Computed values

We ran r2SCAN on MgZnTi2O6 in R3 and found that its unit cell volume (hexagonal axes) is 307.8 Å³ and its number of formula units Z is 3. When Ta5Zr in P2/m, No. 10 is calculated with r2SCAN, the conventional cell volume (6 atoms) is 112.7 Å³.